Simulation summary

Compound	Space group	System	Theory	Remark	Surface energy [J/m²]
GaCu3Ca4(001) surface	Pm, No. 6	-	r2SCAN	-	0.31
ZnTi2N MAX phase(10-10) surface	-	slab thickness = 10.3 Å	PBEsol	-	2.40
V4C3(11-20) surface	R-3m, No. 166	slab thickness = 7.2 Å	LDA	doubtful: it includes the strain energy of another functional's geometry	3.74
LiHg2GaS4	I-4	(114) surface	r²SCAN+rVV10	-	0.59
HgAg2SiTeS3(001) surface	Cm, No. 8	-	r²SCAN+rVV10	-	0.42
Ga2PdLu(112) surface	Cmcm, No. 63	-	r2SCAN	-	1.38
Y3AgN	Pm-3m	(210) surface	r2SCAN	-	1.24
Sn2HfS4(101) surface	C2/m, No. 12	-	r²SCAN+rVV10	-	0.23
La3P2Te	P-3m1	(10-10) surface, ending in La (out of LaP) over P (out of LaP) and LaTe	r²SCAN+rVV10	-	1.33
In4P3As(11-20) surface	R3m, No. 160	slab thickness = 10.5 Å	HSE06	-	0.64
Al3Y5C4(210) surface	P4/mbm, No. 127	-	r2SCAN	-	1.51
Ta4NbGe3	I4/mcm	(114) surface	r2SCAN	-	2.25